Computed values

Q: What does SevenNet-0 (machine-learned potential) give for GaH$_6$Y in Fm$\bar{3}$m?
A: The B$_0$ is 28 GPa.

Task: estimate the r²SCAN result for Na2AgBiS4 in P-42c (P-4 order with 67% unlike pairs) (remark: doubtful: the gap is so narrow that the bands may be inverted).
Answer: electron effective mass 0.80 m₀

Task: estimate the r²SCAN result for Co$_2$La$_5$Mg in Immm.
Answer: unscreened Drude ħω_p 3.12 eV, minimum unscreened plasma energy over polarizations 2.90 eV, lowest plasmon frequency 10.20 eV, LSPR quality factor −ε′/ε″ (λ = 633 nm) 0.26, percentage of solar radiation absorbed by an opaque slab 37 % and VLT (10 nm film) 24 %

Q: What does r²SCAN+SOC give for HIK in R3m?
A: The magnitude of the valence-band spin splitting is 0.00 meV and the conduction-band spin splitting is 0.00 meV.